Within rVV10, V₅WFe₄ (space group P4/mmm) is found to have a lowest optical phonon frequency at Γ (imaginary shown as negative) of 60.28 cm^-1.
Within r²SCAN with HSE06 band edges, an As substitutional on Si (AsSi) in zinc-blende GeSi (growth conditions most conducive to defect formation) (remark: further charges may be stable) is found to have an E_form (EF at midgap) of 0.58 eV.
Within r²SCAN with HSE06 band edges, interstitial O in ZrOS (space group P213) (in the growth that favours it most) is found to have an E_form (EF at midgap) of 2.76 eV.
Y₂Sc₂SeS₃ (space group Pm) was studied in LDA, where its D(E) averaged from about 0.4 eV below to about 0.4 eV above EF equals 0.453 states/eV per atom.
Within r²SCAN+U, Cu₂CrF₆ (space group Pnnm) is found to have a bulk modulus K of 48 GPa.
Within r²SCAN, Sr₄Pt₂Au (space group R3̄m) is found to have a spectral position of the reflectivity minimum of 570 nm and a minimum reflectance of the dip of 30 %.
RbLiZn₂O₃ (space group P4₂/mnm) was studied in r²SCAN (remark: without LO-TO splitting), where its highest optical phonon frequency at Γ equals 610 cm^-1.
The (100) surface of Sr4SnSe5 (space group I4) (ending in SrSe over SrSe, SrSe and SrSe, from the bulk band edges) was studied in HSE06, where its surface ionization energy equals 4.2 eV.
Within r²SCAN, Mg₅Ag₂ (space group C2/c) is found to have an imaginary part of the interband dielectric function at 0.5 eV of 80, an imaginary part of the interband dielectric function at 0.75 eV of 35, an imaginary part of the interband dielectric function at 1 eV of 27, an imaginary part of the interband dielectric function at 1.25 eV of 41, an imaginary part of the interband dielectric function at 1.5 eV of 43 and an imaginary part of the interband dielectric function at 2 eV of 17.
Sr4BiO(PO4)3 (space group P21/m) was studied in r²SCAN, where its hydrostatic pressure coefficient of the energy gap equals 31.0 meV/GPa, its calculated volume deformation potential of the band gap aV equals -2.49 eV, its calculated rate of change of the minimum vertical gap with the natural logarithm of volume equals -2.25 eV and its inverse volume compressibility equals 80.1 GPa.
Within r²SCAN, La₂Ni₄InSn₃ (space group P4̄m2) is found to have a mass per unit volume of 8.03 g/cm^3.
Within PBEsol, the (101) surface of TmZnSn2 (space group P4/nmm) (4.0 Å film) is found to have a surface energy per unit area of 0.8 J/m^2.
Within r²SCAN, Y₁₁Ni₄Al₉ (space group Cmmm) is found to have a shear modulus G of 42.5 GPa, a Young's modulus of elasticity of 107 GPa, a transverse contraction ratio of 0.26, a mass per unit volume of 4.67 g/cm^3, an inverse volume compressibility of 73.5 GPa and a universal anisotropy index A^U of 0.29.
K₂TlScCl₆ (space group R3) was studied in r²SCAN+rVV10 shifted to the HSE06 gap, where its absorption threshold for vertical transitions at α = 1 μm⁻¹ equals 4.72 eV, its calculated excess of the optical onset over the energy gap equals 0.08 eV, its absorption threshold for vertical transitions at α = 10 μm⁻¹ equals 4.79 eV, its direct absorption coefficient at 589 nm equals 0.00 per μm and its photovoltaic efficiency limit of a 0.5 μm film from direct optical transitions equals 0.0 %.
SnZrSiGeO₇ (space group P1) was studied in HSE03, where its calculated band gap Eg equals 3.9 eV.
Ga2SiSe (space group I-42d) was studied in r²SCAN, where its electron density-of-states effective mass equals 0.66 m0, its Nc at room temperature equals 1.3e+19 per cm³, its energy distance from the lowest conduction band to the next equals 0.00 eV, its hole eff. mass equals 0.48 m0, its effective hole mass for density of states calculations equals 1.8 m0 and its effective valence band density of states (300 K) equals 5.9e+19 per cm³.
Within r²SCAN, La₃SbO₇ (space group Cmcm) (absolute temperature 300 K) is found to have a median mean free path of heat-carrying phonons of 24 nm, a median vg of heat-carrying phonons of 3.1 km/s and a κ-weighted median phonon relaxation time of 6.1 ps.
Within r²SCAN, Nb2Ir2GaSb (space group I-42d) is found to have a per-axis rms displacement of Nb atoms from equilibrium at 298 K of 0.057 Å, a per-axis rms displacement of Ir atoms from equilibrium at 298 K of 0.057 Å, a per-axis rms displacement of Ga atoms from equilibrium at 298 K of 0.070 Å and a per-axis rms displacement of Sb atoms from equilibrium at 298 K of 0.060 Å.
Within r²SCAN+rVV10, amorphous Zr50Te50 oxide (remark: a learned potential made the glass; this method failed its lab check; its conductivities tend to be low) is found to have an Allen-Feldman thermal conductivity at 600 K of 0.763 W/m·K.
Within r²SCAN, ZrVNi (space group Amm2) is found to have a bulk resistivity times mean free path along the axis where the product is largest of 26.8 ×10⁻¹⁶ Ω m² and a degree of transport spin polarisation of -30 %.
CdZn3S4 (space group Pmn21) was studied in PBEsol, where its ΔHf equals -0.8 eV/atom.
Within LDA, Cd2Ni3Si (space group R-3m) (remark: without LO-TO splitting) is found to have a highest optical phonon frequency at Γ of 426 cm^-1.
Within HSE06 + spin-orbit coupling, Hf₂TiS₆ (space group C2/m) is found to have an intrinsic thermopower along the most conductive direction at 600 K of -649 uV/K, an intrinsic thermopower along the most conductive direction at 900 K of -350 uV/K, an undoped Seebeck coefficient along the second-best conducting direction at 600 K of 1022 uV/K, an undoped Seebeck coefficient along the second-best conducting direction at 900 K of 734 uV/K, an intrinsic S at T = 600 K along the principal axis with the smallest σ of 326 uV/K and an intrinsic S at T = 900 K along the principal axis with the smallest σ of 263 uV/K.
KInTe2 (space group I4/mcm) was studied in the study of doping limits (r²SCAN, against HSE06's band edges), where its n-type Fermi-level pinning position below the conduction band edge equals -0.14 eV.